DFT results

r2SCAN gives SnAg<sub>3</sub>Pd<sub>4</sub> (space group I4/mmm, tetragonal) an electric field gradient V<sub>zz</sub> at Pd of 4.17 ×10²¹ V/m², a (V<sub>xx</sub> − V<sub>yy</sub>)/V<sub>zz</sub> at the Pd site of 0.48, a Pd quadrupolar coupling magnitude of 66.5 MHz, a highest Pd NQR frequency of 19.2 MHz, an electric field gradient V<sub>zz</sub> at Sn of 2.91 ×10²¹ V/m² and a (V<sub>xx</sub> − V<sub>yy</sub>)/V<sub>zz</sub> at the Sn site of 0.00. r2SCAN gives two-layer pseudowollastonite (CaSiO<sub>3</sub>) (under uniaxial strain of +2.4% in the [001] direction) a lowest zone-centre optic mode frequency (negative when imaginary) of 80.14 cm-1, an average ε<sub>∞</sub> of 2.718 and a directionally averaged long-wavelength refractive index of 1.649. When unstrained CaSiO3 (pseudowollastonite, C2/c) is measured, the refractive index is 1.611 (at 589 nm). r²SCAN+rVV10 gives In<sub>2</sub>SbAs (space group P-4m2, tetragonal) a 5s orbital population per In atom (occupied states) of 1.1, an occupied In 5s band centre relative to E<sub>F</sub> of -5.93 eV, a 5p orbital population per In atom (occupied states) of 1.8, a 5s orbital population per Sb atom (occupied states) of 1.5, an occupied Sb 5s band centre relative to E<sub>F</sub> of -9.26 eV and a 5p orbital population per Sb atom (occupied states) of 3.6. r²SCAN+SOC predicts that Ba<sub>5</sub>As<sub>2</sub>O<sub>2</sub> (space group Ima2, orthorhombic) has a relaxation-time-normalized electrical conductivity of the undoped crystal parallel to the a axis at 900 K of 0.0017 ×10¹⁸ per Ω m s, an undoped electrical conductivity over relaxation time along the b axis at 900 K of 0.0011 ×10¹⁸ per Ω m s and an intrinsic c-axis conductivity normalised by the relaxation time τ at 900 K of 0.0014 ×10¹⁸ per Ω m s. r2SCAN gives Hf3PN (space group Cmcm) a shear elastic modulus of 120 GPa, a tensile modulus of 298 GPa, a Poisson's ratio σ of 0.24, a volumetric mass density of 12.6 g cm⁻³, a bulk modulus (K) of 193 GPa and an elastic anisotropy (universal index) of 0.25. r2SCAN gives Al<sub>2</sub>InY<sub>5</sub> (space group I4/mcm, tetragonal) a logarithmic volume derivative of the magnetic moment of 0.83 and a bulk modulus (K) of 55.5 GPa. LAK gives Sn<sub>3</sub>SeTe<sub>2</sub> (space group P-3m1, trigonal) (under uniaxial strain of +0.5% in the [0001] direction) a strain energy per atom of 0.117 meV atom⁻¹ and a σ<sub>uniaxial</sub> (tensile > 0) of 0.235 GPa. r²SCAN+U shifted to the HSE06 gap gives K3U2ZrO9 (space group P3m1) a photon energy at which the direct absorption coefficient reaches 1 μm⁻¹ of 4.42 eV, a calculated blueshift of the absorption onset from the bandgap of 1.58 eV, a photon energy at which the direct absorption coefficient reaches 10 μm⁻¹ of 4.48 eV, a direct optical absorption coefficient α at λ = 589 nm of 0.00 per μm and an ideal solar cell efficiency for a 0.5 μm thick absorber with direct absorption only of 0.2 %. r²SCAN+SOC gives Li3In (space group I4/mmm) (on the lattice of Pd3In) an average DOS within approximately ±0.2 eV of the Fermi level of 0.335 states/eV per atom and an average band velocity magnitude at E<sub>F</sub> of 9.061 10⁵ m/s. r²SCAN+U gives IrMnSr<sub>2</sub>O<sub>6</sub> (space group I4/m, tetragonal) a net spin moment of 0.00 μB per atom. r2SCAN predicts that Pt<sub>3</sub>Pa (space group P6<sub>3</sub>/mmc, hexagonal) has an unscreened Drude plasma frequency ħω_p of 3.45 eV, a minimum principal-axis bare plasma energy ħω_p,min of 3.11 eV, a lowest plasmon energy ħω_pl of 14.70 eV, a percentage of solar radiation absorbed by an opaque slab of 50 %, a visible light transmission (VLT) through a 10 nm film of 25 % and a spectral width of the hyperbolic regime of 0.00 eV. r²SCAN+rVV10 gives Bi<sub>2</sub>PtSr<sub>6</sub> (space group P-62m, hexagonal) a magnetization of 0.031 T and a P(E<sub>F</sub>) of -52 %. r²SCAN+rVV10 gives tetragonal diplatinum silicide (112) grown on cubic cobalt disilicide (111) a work of interfacial separation of 2.88 J/m2, a minimum interfacial distance of 2.31 Å and a ΔΦ (film relative to the substrate) of 0.09 eV. r²SCAN+rVV10 with HSE06 band edges predicts that the A15 Nb<sub>3</sub>Te (100)/orthorhombic germanium selenide (001) interface (remark: this method failed a lab check: a barrier's change between two metals on one substrate) has an n-type SBH of 0.774 eV and a p-type SBH of 0.558 eV. Boltzmann equation in r²SCAN gives CsSiAsTe (space group P63mc) (temperature: 300) an isotropic average of the lattice thermal conductivity tensor at 300 K (Boltzmann transport, r2SCAN meta-GGA) of 0.84 W/(m·K), a minimum over directions of the lattice thermal conductivity κ<sub>l</sub> at 300 K from r2SCAN Boltzmann transport of 0.34 W/(m·K), a κ<sub>L</sub> anisotropy (max/min) at 300 K from the r²SCAN phonon BTE of 5.38, an average frequency-normalised phonon broadening at 300 K at the r2SCAN level of 2.9 % and an off-diagonal share of κ<sub>lat</sub> at 300 K with the r2SCAN meta-GGA of 12 %. r²SCAN+rVV10 gives a (100)-oriented surface of half-Heusler PdYSb (space group F-43m, cubic) a surface energy γ of 1.31 J/m2.